DFT results

compound & space group & method & result \\
\hline
Ca$_{3}$RhAg$_{2}$ & Cmmm, no. 65 & r2SCAN & unscreened free-electron (Drude) plasma energy 4.22 eV; lowest unscreened intraband plasma energy over electric-field directions 4.14 eV; lowest volume plasmon energy E$_{p}$ 8.14 eV; localised surface plasmon Q factor (−ε$_{1}$/ε$_{2}$) for 633 nm light 1.1; solar absorptivity of the opaque material 29 %; luminous transmittance T$_{lum}$ for a 10 nm thin film 43 % \\
Zr$_{8}$C$_{3}$O$_{2}$ & C2/m, no. 12 & r2SCAN & unscreened free-electron (Drude) plasma energy 2.48 eV; lowest unscreened intraband plasma energy over electric-field directions 1.88 eV; lowest volume plasmon energy E$_{p}$ 15.97 eV; solar absorptivity of the opaque material 49 %; luminous transmittance T$_{lum}$ for a 10 nm thin film 33 %; hyperbolic window width 0.00 eV \\
Pd$_{7}$Bi$_{3}$ & C2/m, no. 12 & r2SCAN & unscreened free-electron (Drude) plasma energy 3.62 eV; lowest unscreened intraband plasma energy over electric-field directions 3.55 eV; lowest volume plasmon energy E$_{p}$ 12.83 eV; localised surface plasmon Q factor (−ε$_{1}$/ε$_{2}$) for 633 nm light 0.27; solar absorptivity of the opaque material 36 %; luminous transmittance T$_{lum}$ for a 10 nm thin film 20 % \\
PrIr2Ge2 & P4/nmm & r2SCAN & unscreened free-electron (Drude) plasma energy 3.94 eV; lowest unscreened intraband plasma energy over electric-field directions 2.09 eV; lowest volume plasmon energy E$_{p}$ 17.72 eV; solar absorptivity of the opaque material 45 %; luminous transmittance T$_{lum}$ for a 10 nm thin film 28 %; hyperbolic window width 0.00 eV \\
NiRhCu$_{6}$ & P4/mmm, no. 123 & r2SCAN & unscreened free-electron (Drude) plasma energy 5.14 eV; localised surface plasmon Q factor (−ε$_{1}$/ε$_{2}$) for 633 nm light 0.36; solar absorptivity of the opaque material 33 %; luminous transmittance T$_{lum}$ for a 10 nm thin film 24 %; hyperbolic window width 0.00 eV; average interband ε₂ between 800 and 2500 nm 38 \\
La$_{2}$Ag$_{4}$Al$_{5}$ & Immm, no. 71 & r2SCAN & unscreened free-electron (Drude) plasma energy 3.25 eV; lowest unscreened intraband plasma energy over electric-field directions 2.64 eV; lowest volume plasmon energy E$_{p}$ 12.02 eV; localised surface plasmon Q factor (−ε$_{1}$/ε$_{2}$) for 633 nm light 0.06; solar absorptivity of the opaque material 40 %; luminous transmittance T$_{lum}$ for a 10 nm thin film 21 % \\
ordered V$_{2}$W$_{2.5}$Mo$_{0.5}$ & C2/m, no. 12 & r2SCAN & unscreened free-electron (Drude) plasma energy 6.06 eV; lowest unscreened intraband plasma energy over electric-field directions 5.84 eV; lowest volume plasmon energy E$_{p}$ 10.85 eV; localised surface plasmon Q factor (−ε$_{1}$/ε$_{2}$) for 633 nm light 0.06; solar absorptivity of the opaque material 36 %; luminous transmittance T$_{lum}$ for a 10 nm thin film 18 % \\
ordered Ba$_{0.5}$Sr$_{0.5}$GaSi & P$\bar{3}$m1, no. 164 & r2SCAN & unscreened free-electron (Drude) plasma energy 3.61 eV; lowest unscreened intraband plasma energy over electric-field directions 2.52 eV; lowest volume plasmon energy E$_{p}$ 12.02 eV; solar absorptivity of the opaque material 59 %; luminous transmittance T$_{lum}$ for a 10 nm thin film 32 %; hyperbolic window width 0.04 eV \\